LaMo2O7F in No. 13; r2SCAN meta-GGA; computed Eg (direct): 3.55 eV